HSE06 run on TaMoPt6 (P-6m2) finished: calculated VBM–CBM gap = 0.00 eV
r2SCAN+rVV10 run on LiPaCl5 (C2/c) finished: calculated VBM–CBM gap = 1.19 eV